First-principles data

According to r2SCAN, SrAcGaO4 (space group I4mm) (on the lattice of SrAcAlO4) has a wavenumber of the lowest-lying optical phonon at the Brillouin zone centre (negative if imaginary) of 109.7 cm-1, a one-third of the trace of the high-frequency dielectric tensor of 4.076, a static refractive index n(0) averaged over directions of 2.019 and an optical anisotropy Δn (ne − no) of 0.015.

At the PBEsol+D3(BJ) level, Cd4HgS3Te2 (space group R3m) (+6.75% shear strain between [11-20] and [1-100]) shows an E(ε) − E(0) of 6.106 meV per atom and a shearing stress of 1.077 GPa.

At the r2SCAN level, Fe5Si (space group Cmmm, #65) shows a d ln M/d ln V of 0.93 and a B of 150 GPa.

According to LDA, the (110) surface plane of CdCN2 (cadmium cyanamide) (space group I-42d, #122) (d_slab = 6.9 Å) has a theoretical lowest direct bandgap of 2.898 eV.

At the r²SCAN with HSE06 band edges level, interstitial Si in SrSi7N10 (space group Pc, #7) (optimal growth conditions for forming the defect) shows a defect formation energy at the valence band maximum (q = +4) of -3.37 eV, a defect formation energy at the valence band maximum (q = +3) of -2.95 eV, a defect formation energy at the valence band maximum (q = +2) of -1.87 eV, a defect formation energy at the valence band maximum (q = +1) of 0.93 eV, a defect formation energy at the valence band maximum (q = 0) of 4.52 eV and a defect formation energy at the valence band maximum (q = -1) of 9.03 eV.

According to r2SCAN, Mo4B (space group P4/mmm, #123) has a magnetic moment of 0.0 μB per atom.

According to r2SCAN, NaLiZn3O4 (space group Cm, #8) has a Pugh's ratio B/G of 2.33, a longitudinal sound velocity of 5.62 km/s, a shear wave velocity of 2.94 km/s, an average acoustic velocity of 3.28 km/s, a Debye temperature θD of 435 K and a κph,min of 1.3 W/m-K.

At the r2SCAN level, SrSnS2F (space group P4/nmm) shows an average volume of strontium atoms by Bader partitioning of 16.7 Å³, an average volume of tin atoms by Bader partitioning of 19.4 Å³, an average volume of sulfur atoms by Bader partitioning of 28.8 Å³ and an average volume of fluorine atoms by Bader partitioning of 13.3 Å³.

According to r²SCAN+rVV10, Hg3GeTe2F6 (space group C2/m, #12) has a zz component of the Ge electric-field-gradient tensor in its principal axis system of 1.06 ×10²¹ V/m², an EFG asymmetry parameter η at the Ge site of 0.31, an absolute value of eQV_zz/h at the germanium nucleus of 5.02 MHz, a highest NQR transition frequency for Ge of 0.831 MHz, a zz component of the Te electric-field-gradient tensor in its principal axis system of -15.5 ×10²¹ V/m² and an EFG asymmetry parameter η at the Te site of 0.92.

At the r2SCAN level, Th3Am2O9 (space group I-4m2, #119) shows an energy above the hull (EAH) of 48 meV per atom, a cohesive energy of 7.22 eV per atom, a density ρ of 10.22 g cm⁻³ and a formation energy with SOC of -3.818 eV per atom.

According to r²SCAN with HSE06 band edges, Mg on V's site in alpha-Mg2V2O7 (space group P21/c) (site 4e at 0.36 0.74 0.03) (remark: further charges may be stable) has a (2+/+) thermodynamic transition level above the valence band edge of 1.45 eV, a (2+/+) thermodynamic transition level below the conduction band edge of 3.33 eV, a (+/0) thermodynamic transition level below the conduction band edge of 2.02 eV, a (0/2−) thermodynamic transition level above the valence band edge of 3.19 eV, a (0/2−) thermodynamic transition level below the conduction band edge of 1.60 eV and a (2−/3−) thermodynamic transition level above the valence band edge of 3.53 eV.

At the r2SCAN level, Sr4Au3Al (space group Pmm2, #25) shows an unscreened free-electron (Drude) plasma energy of 3.26 eV, a minimum unscreened ħω_p over polarizations of 2.30 eV, a lowest plasmon energy of 8.19 eV, a plasmonic quality factor −ε1/ε2 at 633 nm of 0.83, a solar absorptance αs (opaque) of 39 % and a T_vis of a 10 nm film of 53 %.

According to HSE06, Sc3InO6 (space group Ibca, #73) has a theoretical bandgap of 5.0 eV.

According to r²SCAN+rVV10, P-43m Cu3NbSe4(100) on R-3m NaInSe2(10-14) has a minimum atom–atom distance between film and substrate of 2.28 angstrom.

At the r2SCAN level, Sr3IrZn (space group Pmmn) shows a perceptual lightness L* of 72, a CIELAB a* of -1, a CIE b* of 2 and a CIE 1976 a,b chroma of 2.

According to r²SCAN with spin–orbit coupling, electrons in Sb2S3 (space group C2/m) has a Seebeck coefficient S at T = 600 K and doping concentration 1e+18 cm⁻³ of -582 μV/K, a Seebeck coefficient S at T = 600 K and doping concentration 1e+19 cm⁻³ of -385 μV/K, a Seebeck coefficient S at T = 600 K and doping concentration 1e+20 cm⁻³ of -196 μV/K and a Seebeck coefficient S at T = 600 K and doping concentration 1e+21 cm⁻³ of -46 μV/K.

At the HSE06 level, the (100) surface plane of CuInS2 (copper indium sulfide) (space group Pna2_1, #33) (CuInS termination above S, from the bulk band edges) shows a surface ionisation energy of 5.8 eV. In experiments on CuInS2 (I-42d), the surface ionisation energy is 5.05 eV.

At the r2SCAN level, a self-trapped electron in PoO2 (space group Fm-3m) (remark: no self-trapped carrier was found) shows a polaron stabilization energy of 0.00 eV.

At the HSE06 level, Mg on Ga's site in luzonite Ga3AlAs4 (space group P-43m) shows a (0/−) thermodynamic transition level above the valence band edge of 0.04 eV and a (0/−) thermodynamic transition level below the conduction band edge of 1.62 eV.

According to r2SCAN, MgMnCr4Se8 (space group F-43m) (at 300 K) has a cubic anharmonic force as a percentage of the harmonic force at classical thermal displacements of 17, a percentage contribution of four-phonon processes to the scattering of heat-carrying phonons of 5 and a percent of lattice heat conduction due to interband phonon tunneling of 2.

According to r2SCAN, Zr5RhZn4 (space group P4/mmm) has a real part of the dielectric function at 633 nm of 1.0 and an absorptive part ε2 of the complex permittivity for 633 nm light of 26.

According to r2SCAN, La8Ga2Si (space group C2/m, #12) has a formation energy from the elements of -0.4 eV per atom.

At the r2SCAN level, the (101) surface of PrRhGe3 (space group I4mm) (ending in Ge over Ge and Rh) shows a work function Φ of 4.7 eV.

At the r2SCAN level, Sc4TiAs5 (space group I4/m, #87) shows an absorption cross section per unit volume of a small sphere in water from 400 to 700 nm of 13 μm²/μm³ and an absorption cross section per unit volume of a small sphere in water from 700 to 1350 nm of 6.3 μm²/μm³.